Compound & Symmetry & Functional & Elastic constant (C11) [GPa] & Elastic constant (C12) [GPa] & Elastic constant (C13) [GPa] & Elastic constant (C33) [GPa] & Elastic constant (C44) [GPa] & Elastic constant (C66) [GPa] \\
\hline
Y2Pt3CuGa4 & P-4m2 & r²SCAN & 142 & 119 & 122 & 179 & 38.2 & 27.5 \\